Simulation summary

At the r²SCAN+U level, Li2FeW2O8 (P-1) shows an energy above hull of 0.0 meV/atom and a density of 6.79 g/cm³. According to r²SCAN+U, CoCd2BaF8 (P2/m, monoclinic) has an energy above hull of 94 meV/atom and a density of 5.30 g/cm³. According to r²SCAN+rVV10, SnZrTe4 (Cmc21, orthorhombic) has an energy above hull of 5 meV/atom, a cohesive energy of 3.89 eV/atom, a density of 6.23 g/cm³ and a formation energy with spin-orbit coupling of -0.636 eV/atom. At the r²SCAN+U level, V4MgO10 (P-1, triclinic) shows an energy above hull of 74 meV/atom and a density of 3.09 g/cm³. According to r2SCAN meta-GGA, SnCoS (P21/c, monoclinic) has an energy above hull of 4 meV/atom, a cohesive energy of 4.00 eV/atom, a density of 7.03 g/cm³ and a formation energy with spin-orbit coupling of -0.351 eV/atom. At the r2SCAN meta-GGA level, AgPS (Pnma, orthorhombic) shows an energy above hull of 35 meV/atom, a cohesive energy of 3.23 eV/atom and a density of 4.55 g/cm³. At the r²SCAN+U level, CrGaCoO4 (P4122, tetragonal) shows an energy above hull of 19 meV/atom and a density of 5.65 g/cm³. At the r²SCAN+rVV10 level, C14H17N3O4 (P-1, triclinic) shows an energy above hull of 213 meV/atom, a cohesive energy of 4.81 eV/atom and a density of 1.50 g/cm³. According to r²SCAN+rVV10, C10H17N3O5S (P21) has an energy above hull of 177 meV/atom, a cohesive energy of 4.51 eV/atom and a density of 1.55 g/cm³. According to r²SCAN+rVV10, SnCs4S4 (P42/nmc, tetragonal) has an energy above hull of 14 meV/atom, a cohesive energy of 3.37 eV/atom, a density of 3.79 g/cm³ and a formation energy with spin-orbit coupling of -1.275 eV/atom. At the r²SCAN+rVV10 level, C16H18N2Zn (P-1, triclinic) shows an energy above hull of 215 meV/atom, a cohesive energy of 4.75 eV/atom and a density of 1.46 g/cm³. According to r2SCAN meta-GGA, GdBaLiS3 (C2/m, monoclinic) has an energy above hull of 16 meV/atom, a cohesive energy of 4.96 eV/atom and a density of 4.46 g/cm³. According to r²SCAN+U+rVV10, MnCdH2F8 (C2/m, monoclinic) has an energy above hull of 60 meV/atom and a density of 3.81 g/cm³. At the r²SCAN+rVV10 level, CsSnIF2 (Pm) shows an energy above hull of 85 meV/atom, a cohesive energy of 3.61 eV/atom, a density of 4.33 g/cm³ and a formation energy with spin-orbit coupling of -2.105 eV/atom. According to r2SCAN meta-GGA, PuPb2SrO6 (C2/m, monoclinic) has an energy above hull of 61 meV/atom, a cohesive energy of 5.03 eV/atom, a density of 8.17 g/cm³ and a formation energy with spin-orbit coupling of -2.249 eV/atom. According to r²SCAN+rVV10, Al2CuTe3I (Cm, monoclinic) has an energy above hull of 23 meV/atom, a cohesive energy of 3.42 eV/atom, a density of 4.87 g/cm³ and a formation energy with spin-orbit coupling of -0.470 eV/atom.